Q: What does DFT-r2SCAN give for Hf2CuIn (P4/mmm)?
A: The resistivity times mean free path along worst axis is 26.5 ×10⁻¹⁶ Ω m².

Task: estimate the DFT-r2SCAN result for TaPd6Al (P63/mmc).
Answer: density 11.86 g/cm³, energy above competing phases 17 meV/atom, cohesive energy 5.09 eV/atom and states at Fermi level 0.16 per eV per atom

Task: estimate the DFT-HSE06 result for CaIr4In2Ge4 (I-42m).
Answer: theoretical band gap 0.3 eV

Task: estimate the r²SCAN0, of the electrons alone, at long wavelengths result for Ba2Hg(BO3)2 (Pnnm).
Answer: birefringence 0.175 and refractive index 1.617